Bi$_{4}$Al$_{2}$Ga$_{3}$Sb (space group P1, No. 1) / PBEsol / unit cell volume (10 atoms) 312.0 Å³ / volume per atom 31.20 Å³
ScMg2Au3 (space group P4/mmm) / r2SCAN / unit cell volume (Z = 1) 108.8 Å³ / volume per atom 18.14 Å³
Cs$_{3}$H$_{2}$F (space group Immm, No. 71) / HSE06 / unit-cell volume (Z = 2) 369.4 Å³ / volume per atom 30.78 Å³
AgCuNb$_{3}$ (space group I4mm, No. 107) / vdW-DF-cx / unit-cell volume (10 atoms) 163.7 Å³
Mn2GeWO6 (space group P21/c) / r²SCAN+U / unit cell volume 208.8 Å³ / number of formula units Z 2 / volume per atom 10.44 Å³
1T-hafnium disulphide / PBE+D3(BJ) / unit-cell volume (3 atoms) 64.53 Å³
Hf$_{2}$S$_{3}$Se (space group P3m1, No. 156) / PET-OMAD-S+D3(BJ) (machine-learned potential) / volume of the unit cell 124.8 Å³ / number of formula units Z 1
rutile stannic oxide / LDA / unit cell volume 71.43 Å³ / number of atoms in the cell 6 / volume per atom 11.90 Å³
MgGeTeO$_{6}$ (space group P312, No. 149) / SevenNet-l3i5+D3(BJ) (machine-learned potential) / cell volume (9 atoms) 99.02 Å³
Cs2AgSc3F12 (space group R-3m) / r2SCAN / volume of the unit cell (hexagonal axes) 970.9 Å³ / number of formula units Z 3
ScTlRb$_{2}$Cl$_{6}$ (space group P4/mmm, No. 123) / PBEsol / unit cell volume (Z = 1) 321.2 Å³
hexagonal tungsten monocarbide (space group P$\bar{6}$m2, No. 187) / r2SCAN / cell volume V (2 atoms) 20.77 Å³